At the optB86b-vdW level, V3Fe (space group Pm-3n) (remark: doubtful: it includes the strain energy of another functional's geometry) shows a formation energy per atom of -0.20 eV atom⁻¹.
According to HISS, a neutral O vacancy (6-fold site) in Na2TlFeO4 (space group P2/m, #10) (32-atom host supercell) has a calculated max. energy gap near EF of 3.044 eV, a calculated highest occupied to lowest unoccupied eigenvalue gap of 3.044 eV, a net spin magnetisation per cell of 0.000 Bohr magnetons and a largest local spin magnetic moment μ_spin of 4.201 Bohr magnetons.